First-principles data

Calculations on Cs3Ag3Ta2S8 [C2] with r²SCAN+rVV10 yield a bulk elastic modulus of 17 GPa. Calculations on GePdSe [#29] with AM05 (remark: doubtful: it includes the strain energy of another functional's geometry) yield a ΔE_f of -0.44 eV/atom. With r2SCAN meta-GGA, we obtain for ThV2Si2C [P4/mmm] a theoretical band-gap energy (incl. SOC) of 0.00 eV. Calculations on BCaNaO₃ [#7] with r2SCAN meta-GGA yield a ΔE_f of -2.78 eV/atom. Calculations on GeH₃Cl (chlorogermane) [#36] (at 2 GPa) with rVV10 (remark: without LO-TO splitting) yield a highest Γ-point phonon frequency of 2172 cm-1. Calculations on AgLa₆Zn₃ [#11] with r2SCAN meta-GGA yield a La–La nearest-neighbor distance of 3.09 Å, a nearest-neighbour bond length d(La–Zn) of 3.11 Å and a nearest-neighbour bond length d(La–Ag) of 3.20 Å. Calculations on Au4GaBi [C2/m] with r2SCAN meta-GGA yield an Im ε_inter at ħω = 0.5 eV of 84, an Im ε_inter at ħω = 0.75 eV of 71, an Im ε_inter at ħω = 1 eV of 60, an Im ε_inter at ħω = 1.25 eV of 46, an Im ε_inter at ħω = 1.5 eV of 40 and an Im ε_inter at ħω = 2 eV of 23. With r²SCAN+rVV10, we obtain for C₇H₈BrNO [#2] a Bader partial charge averaged over C sites of 0.24 e, a Bader partial charge averaged over H sites of 0.12 e, a Bader partial charge averaged over O sites of -1.23 e, a Bader partial charge averaged over N sites of -1.35 e and a Bader partial charge averaged over Br sites of -0.09 e.